Calculated properties

Crystal, Symmetry, Method, Result
Bi2 In1 Mg2, P2_1/m, r²SCAN+rVV10, average imaginary part of the interband relative permittivity (800–2500 nm) 21
Be1 Se4 Zn3, P-4m2, PBEsol, lowest zone-center optical phonon frequency (negative if imaginary) 60.97 cm⁻¹; mean electronic dielectric constant ε_∞ 7.031; mean long-wavelength refractive index 2.652; birefringence Δn (n_e − n_o) 0.007